Formula  Space group  System  Functional  Remark  Result
Mg3 P8 Si6  P4₃32  phosphorus-site oxygen, reduced coordinates (0.11, 0.14, 0.38), position 24e  r²SCAN with HSE06 band edges  -  zero-phonon line (ZPL) for hole capture at q = -1 1.44 eV; reorganization energy for hole capture by the q = -1 defect 0.80 eV; avg. phonon energy (h⁺ capture at q = -1) 23 meV; lower limit on the Huang–Rhys factor for hole capture by a center of charge -1 35.2; classical barrier height E_b for nonradiative h⁺ capture at q = -1 0.13 eV; luminescence peak if a centre of charge -1 captures a hole radiatively 0.64 eV
Al1 Cu1 Se1 Te1  Cc  hydrogen interstitial  r²SCAN with HSE06 band edges  further charges may be stable  ZPL of the conduction-band-to-defect transition (initial charge state +1) 1.43 eV; d_FC (electron capture, initial charge state +1) 1.39 eV
Mg1 Mo1 O6 Te1  P2₁2₁2  magnesium on the tellurium site  r²SCAN+rVV10 with HSE06 band edges  further charges may be stable  ZPL of the conduction-band-to-defect transition (initial charge state -1) 2.18 eV; d_FC (electron capture, initial charge state -1) 1.39 eV; average phonon energy for electron capture in charge state -1 52 meV; lower-bound estimate of the Huang–Rhys parameter S for electron trapping in charge state -1 26.5; classical barrier height E_b for radiationless electron capture at defect charge -1 0.11 eV; peak photon energy emitted if electron capture by the -1 charge state is radiative 0.79 eV
ternary skutterudite Ge3Ir2S3  R-3  O on S's site, site 18f at 0.03 0.19 0.83  r²SCAN with HSE06 band edges  -  zero-phonon line (ZPL) for hole capture at q = -1 1.25 eV; reorganization energy for hole capture by the q = -1 defect 0.38 eV; avg. phonon energy (h⁺ capture at q = -1) 24 meV; lower limit on the Huang–Rhys factor for hole capture by a center of charge -1 15.9; classical barrier height E_b for nonradiative h⁺ capture at q = -1 0.50 eV; luminescence peak if a centre of charge -1 captures a hole radiatively 0.87 eV
O1 Zn1  -  oxygen-site arsenic  HSE06 hybrid DFT  further charges may be stable  zero-phonon line (ZPL) for hole capture at q = -1 1.91 eV; avg. phonon energy (h⁺ capture at q = -1) 52 meV
rhombohedral BaTiO₃  -  titanium-site copper  r²SCAN with HSE06 band edges  further charges may be stable  ZPL of the conduction-band-to-defect transition (initial charge state -1) 2.38 eV; d_FC (electron capture, initial charge state -1) 0.75 eV; average phonon energy for electron capture in charge state -1 73 meV; lower-bound estimate of the Huang–Rhys parameter S for electron trapping in charge state -1 10.2; classical barrier height E_b for radiationless electron capture at defect charge -1 0.89 eV; peak photon energy emitted if electron capture by the -1 charge state is radiative 1.63 eV
chalcopyrite MgSiP₂  -  missing phosphorus atom  r²SCAN with HSE06 band edges  -  zero-phonon line (ZPL) for hole capture at q = 0 1.13 eV; reorganization energy for hole capture by the q = 0 defect 0.29 eV; avg. phonon energy (h⁺ capture at q = 0) 31 meV; lower limit on the Huang–Rhys factor for hole capture by a center of charge 0 9.5; classical barrier height E_b for nonradiative h⁺ capture at q = 0 0.59 eV; luminescence peak if a centre of charge 0 captures a hole radiatively 0.83 eV
rutile GeO₂  -  germanium-site silicon  r²SCAN with HSE06 band edges  -  ZPL of the conduction-band-to-defect transition (initial charge state +1) 3.52 eV; d_FC (electron capture, initial charge state +1) 0.79 eV; average phonon energy for electron capture in charge state +1 74 meV; lower-bound estimate of the Huang–Rhys parameter S for electron trapping in charge state +1 10.6; classical barrier height E_b for radiationless electron capture at defect charge +1 2.35 eV; peak photon energy emitted if electron capture by the +1 charge state is radiative 2.73 eV
N12 P6 S1 Zn4  I-43m  zinc-site neodymium  r²SCAN with HSE06 band edges  -  zero-phonon line (ZPL) for hole capture at q = 0 4.63 eV; reorganization energy for hole capture by the q = 0 defect 1.01 eV; avg. phonon energy (h⁺ capture at q = 0) 50 meV; lower limit on the Huang–Rhys factor for hole capture by a center of charge 0 20.0; classical barrier height E_b for nonradiative h⁺ capture at q = 0 3.25 eV; luminescence peak if a centre of charge 0 captures a hole radiatively 3.62 eV
beta-NaBH₄  P4₂/nmc  interstitial hydrogen  r²SCAN with HSE06 band edges  -  zero-phonon line (ZPL) for hole capture at q = -1 4.02 eV; reorganization energy for hole capture by the q = -1 defect 1.94 eV; luminescence peak if a centre of charge -1 captures a hole radiatively 2.08 eV; PL band width W(300 K) for hole capture by the -1 state 0.87 eV
Br1 N1 Th1  P4/nmm  nitrogen on the bromine site  r²SCAN+rVV10 with HSE06 band edges  further charges may be stable  zero-phonon line (ZPL) for hole capture at q = -2 2.08 eV; reorganization energy for hole capture by the q = -2 defect 0.87 eV; avg. phonon energy (h⁺ capture at q = -2) 44 meV; lower limit on the Huang–Rhys factor for hole capture by a center of charge -2 19.6; classical barrier height E_b for nonradiative h⁺ capture at q = -2 0.42 eV; luminescence peak if a centre of charge -2 captures a hole radiatively 1.21 eV
Al2 Ba1 Te4  P4/nbm  tellurium-site fluorine  r²SCAN+rVV10 with HSE06 band edges  -  zero-phonon line (ZPL) for hole capture at q = 0 1.80 eV; reorganization energy for hole capture by the q = 0 defect 0.97 eV; avg. phonon energy (h⁺ capture at q = 0) 19 meV; lower limit on the Huang–Rhys factor for hole capture by a center of charge 0 51.4; classical barrier height E_b for nonradiative h⁺ capture at q = 0 0.18 eV; luminescence peak if a centre of charge 0 captures a hole radiatively 0.84 eV
O1 Te1 Zr1  P4/nmm  interstitial zirconium  r²SCAN+rVV10 with HSE06 band edges  further charges may be stable  ZPL of the conduction-band-to-defect transition (initial charge state +3) 0.80 eV; d_FC (electron capture, initial charge state +3) 0.13 eV; average phonon energy for electron capture in charge state +3 35 meV; peak photon energy emitted if electron capture by the +3 charge state is radiative 0.67 eV
O6 Sc3 Y1  P2₁/m  missing yttrium atom  r²SCAN with HSE06 band edges  further charges may be stable  ZPL of the conduction-band-to-defect transition (initial charge state -2) 2.95 eV; d_FC (electron capture, initial charge state -2) 0.83 eV; average phonon energy for electron capture in charge state -2 57 meV; lower-bound estimate of the Huang–Rhys parameter S for electron trapping in charge state -2 14.5; classical barrier height E_b for radiationless electron capture at defect charge -2 1.37 eV; peak photon energy emitted if electron capture by the -2 charge state is radiative 2.13 eV
ZnBe3Te4  P-43m  Tb on Zn's site  r²SCAN with HSE06 band edges  -  zero-phonon line (ZPL) for hole capture at q = 0 1.78 eV; reorganization energy for hole capture by the q = 0 defect 0.19 eV; avg. phonon energy (h⁺ capture at q = 0) 42 meV; luminescence peak if a centre of charge 0 captures a hole radiatively 1.59 eV; PL band width W(300 K) for hole capture by the 0 state 0.26 eV
sellaite (MgF₂)  -  interstitial magnesium  r²SCAN with HSE06 band edges  further charges may be stable  zero-phonon line (ZPL) for hole capture at q = 0 7.92 eV; reorganization energy for hole capture by the q = 0 defect 2.08 eV; avg. phonon energy (h⁺ capture at q = 0) 51 meV; lower limit on the Huang–Rhys factor for hole capture by a center of charge 0 41.1; classical barrier height E_b for nonradiative h⁺ capture at q = 0 4.08 eV; luminescence peak if a centre of charge 0 captures a hole radiatively 5.83 eV
Mg1 O4 S1  Cmcm  interstitial magnesium  r²SCAN with HSE06 band edges  further charges may be stable  zero-phonon line (ZPL) for hole capture at q = 0 4.38 eV; reorganization energy for hole capture by the q = 0 defect 1.83 eV; avg. phonon energy (h⁺ capture at q = 0) 69 meV; lower limit on the Huang–Rhys factor for hole capture by a center of charge 0 26.3; classical barrier height E_b for nonradiative h⁺ capture at q = 0 0.89 eV; luminescence peak if a centre of charge 0 captures a hole radiatively 2.55 eV
Al2 As3 K3  P2₁/m  aluminum-site manganese  r²SCAN+rVV10 with HSE06 band edges  -  ZPL of the conduction-band-to-defect transition (initial charge state 0) 1.45 eV; d_FC (electron capture, initial charge state 0) 0.33 eV; average phonon energy for electron capture in charge state 0 24 meV; peak photon energy emitted if electron capture by the 0 charge state is radiative 1.12 eV
m-HfO₂  -  hafnium-site magnesium  r²SCAN with HSE06 band edges  further charges may be stable  ZPL of the conduction-band-to-defect transition (initial charge state -1) 4.37 eV; d_FC (electron capture, initial charge state -1) 1.27 eV; average phonon energy for electron capture in charge state -1 51 meV; lower-bound estimate of the Huang–Rhys parameter S for electron trapping in charge state -1 24.9; classical barrier height E_b for radiationless electron capture at defect charge -1 1.89 eV; peak photon energy emitted if electron capture by the -1 charge state is radiative 3.10 eV
Ca1 O4 Sc2  Fd-3m  interstitial scandium  r²SCAN with HSE06 band edges  further charges may be stable  zero-phonon line (ZPL) for hole capture at q = +2 4.57 eV; reorganization energy for hole capture by the q = +2 defect 0.96 eV; avg. phonon energy (h⁺ capture at q = +2) 65 meV; lower limit on the Huang–Rhys factor for hole capture by a center of charge +2 14.7; classical barrier height E_b for nonradiative h⁺ capture at q = +2 3.39 eV; luminescence peak if a centre of charge +2 captures a hole radiatively 3.61 eV
Ga1 In1 O4 Zn1  R3m  gallium-site vanadium  HSE06 hybrid DFT  -  ZPL of the conduction-band-to-defect transition (initial charge state +2) 1.92 eV; d_FC (electron capture, initial charge state +2) 0.90 eV; average phonon energy for electron capture in charge state +2 93 meV; lower-bound estimate of the Huang–Rhys parameter S for electron trapping in charge state +2 9.7; classical barrier height E_b for radiationless electron capture at defect charge +2 0.29 eV; peak photon energy emitted if electron capture by the +2 charge state is radiative 1.02 eV
ordered Mg₀.₅Zn₀.₅Se  P-4m2  selenium on the zinc site  r²SCAN+rVV10 with HSE06 band edges  -  zero-phonon line (ZPL) for hole capture at q = -1 1.90 eV; reorganization energy for hole capture by the q = -1 defect 1.23 eV; avg. phonon energy (h⁺ capture at q = -1) 9 meV; lower limit on the Huang–Rhys factor for hole capture by a center of charge -1 131.9; classical barrier height E_b for nonradiative h⁺ capture at q = -1 0.09 eV; luminescence peak if a centre of charge -1 captures a hole radiatively 0.67 eV
NdMoO4Br  P-1  interstitial O  r²SCAN with HSE06 band edges  further charges may be stable  zero-phonon line (ZPL) for hole capture at q = -1 1.60 eV
Ba1 O8 Te1 V2  P2₁/c  oxygen-site fluorine, reduced coordinates (0.37, 0.54, 0.95), position 4e  r²SCAN with HSE06 band edges  -  zero-phonon line (ZPL) for hole capture at q = 0 2.27 eV; reorganization energy for hole capture by the q = 0 defect 1.19 eV; avg. phonon energy (h⁺ capture at q = 0) 67 meV; classical barrier height E_b for nonradiative h⁺ capture at q = 0 0.24 eV; luminescence peak if a centre of charge 0 captures a hole radiatively 1.08 eV; PL band width W(300 K) for hole capture by the 0 state 0.72 eV
O6 Sb1 Sc1 Sr2  P2₁/c  scandium on the antimony site  r²SCAN with HSE06 band edges  further charges may be stable  ZPL of the conduction-band-to-defect transition (initial charge state -1) 4.45 eV; d_FC (electron capture, initial charge state -1) 1.01 eV; average phonon energy for electron capture in charge state -1 59 meV; lower-bound estimate of the Huang–Rhys parameter S for electron trapping in charge state -1 17.2; classical barrier height E_b for radiationless electron capture at defect charge -1 2.95 eV; peak photon energy emitted if electron capture by the -1 charge state is radiative 3.44 eV
Bi6 O12 Te1  R-3  missing oxygen atom, site (0.04, 0.2, 0.39), multiplicity 18, Wyckoff letter f  r²SCAN+rVV10 with HSE06 band edges  further charges may be stable  zero-phonon line (ZPL) for hole capture at q = 0 1.78 eV; reorganization energy for hole capture by the q = 0 defect 0.74 eV; avg. phonon energy (h⁺ capture at q = 0) 35 meV; classical barrier height E_b for nonradiative h⁺ capture at q = 0 0.36 eV; luminescence peak if a centre of charge 0 captures a hole radiatively 1.04 eV; PL band width W(300 K) for hole capture by the 0 state 0.49 eV
O7 S1 Te2  Pmn2₁  oxygen-site carbon, on the 2a site, fractional coordinates 0, 0.36, 0.22  r²SCAN+rVV10 with HSE06 band edges  The perfect crystal gains by a distortion that a defect or a carrier set off in another calculation, so it is probably unstable at 0 K, and these numbers are for the undistorted form  ZPL of the conduction-band-to-defect transition (initial charge state 0) 2.27 eV; classical barrier height E_b for radiationless electron capture at defect charge 0 0.01 eV
I2 O1 Ta1  C2/m  missing oxygen atom  r²SCAN+rVV10 with HSE06 band edges  -  ZPL of the conduction-band-to-defect transition (initial charge state +2) 0.86 eV; d_FC (electron capture, initial charge state +2) 0.42 eV; average phonon energy for electron capture in charge state +2 57 meV; lower-bound estimate of the Huang–Rhys parameter S for electron trapping in charge state +2 7.4; classical barrier height E_b for radiationless electron capture at defect charge +2 0.11 eV; peak photon energy emitted if electron capture by the +2 charge state is radiative 0.44 eV
O3 Sr1 Ti1  R-3c  titanium-site cobalt  r²SCAN with HSE06 band edges  further charges may be stable; By its imaginary polar vibration the perfect crystal would distort at 0 K, and these numbers are for the undistorted form  ZPL of the conduction-band-to-defect transition (initial charge state 0) 2.17 eV; d_FC (electron capture, initial charge state 0) 0.73 eV; average phonon energy for electron capture in charge state 0 74 meV; lower-bound estimate of the Huang–Rhys parameter S for electron trapping in charge state 0 9.8; peak photon energy emitted if electron capture by the 0 charge state is radiative 1.45 eV
K2Te  Fm-3m  Sb on Te's site  r²SCAN+rVV10 with HSE06 band edges  -  zero-phonon line (ZPL) for hole capture at q = -1 1.96 eV; reorganization energy for hole capture by the q = -1 defect 0.37 eV; avg. phonon energy (h⁺ capture at q = -1) 16 meV; lower limit on the Huang–Rhys factor for hole capture by a center of charge -1 23.3; classical barrier height E_b for nonradiative h⁺ capture at q = -1 1.68 eV; luminescence peak if a centre of charge -1 captures a hole radiatively 1.58 eV
Cd3 S1 Se2  Cc  sulfur on the cadmium site, on the 4a site, fractional coordinates 0.02, 0.42, 0.01  r²SCAN+rVV10 with HSE06 band edges  -  ZPL of the conduction-band-to-defect transition (initial charge state +1) 1.28 eV; d_FC (electron capture, initial charge state +1) 0.51 eV; average phonon energy for electron capture in charge state +1 26 meV; lower-bound estimate of the Huang–Rhys parameter S for electron trapping in charge state +1 19.3; classical barrier height E_b for radiationless electron capture at defect charge +1 0.29 eV; peak photon energy emitted if electron capture by the +1 charge state is radiative 0.77 eV
Mg3MoN4  Pmn21  Mg vacancy, site 2a at 0 0.16 0  r²SCAN with HSE06 band edges  further charges may be stable  ZPL of the conduction-band-to-defect transition (initial charge state -1) 2.78 eV; d_FC (electron capture, initial charge state -1) 0.50 eV; average phonon energy for electron capture in charge state -1 72 meV; lower-bound estimate of the Huang–Rhys parameter S for electron trapping in charge state -1 6.9; classical barrier height E_b for radiationless electron capture at defect charge -1 2.61 eV; peak photon energy emitted if electron capture by the -1 charge state is radiative 2.28 eV